At the DFT-r2SCAN level, Ti6NbMo2 (space group P-3m1) shows a volume per atom of 16.7 A^3/atom.
According to r2SCAN+rVV10, C11H15NO3 (space group P-1) has a N-site Vzz of -3.83 ×10²¹ V/m², an electric field gradient asymmetry η at the nitrogen nucleus of 0.65, an unsigned quadrupole coupling constant (QCC) of N of 1.89 MHz and a maximum nitrogen nuclear quadrupole resonance (NQR) frequency of 1.72 MHz.
According to r2SCAN+rVV10, RbHgIF2 (space group P21/m) has a nearest-neighbour Hg–F distance of 2.13 Å, a nearest-neighbour Hg–I distance of 2.63 Å and a nearest-neighbour Rb–F distance of 2.65 Å.
At the r2SCAN0 level, Ga4AlBN6 (space group P3m1) shows a calculated smallest valence-to-conduction band gap at the same k-point of 4.760 eV.
According to DFT (LDA), Cu5Al (space group Cmmm) has a calculated electronic band gap of 0.00 eV.
At the DFT-PBEsol level, Au2TiIn (space group Fm-3m) shows a crystal density of 13.09 g/cc, a formation energy with respect to competing phases of 61 meV atom⁻¹ and a density of states at the Fermi energy of 0.51 per eV per atom.
According to r2SCAN shifted to the HSE06 gap, Li4GaRuO6 (space group C2) has a RI (long-wavelength limit) of 2.18, an optical permittivity ε_opt of 4.75, an index of refraction n for 589 nm light of 2.31, a birefringence in the long-wavelength limit of 0.165, an optical anisotropy Δn (589 nm) of 0.237 and a reciprocal dispersive power of 9.0.
According to DFT-r2SCAN, Sr2Zn4InGe3 (space group P-4m2) has a resistivity–mean free path product along the worst axis of 185 ×10⁻¹⁶ Ω m².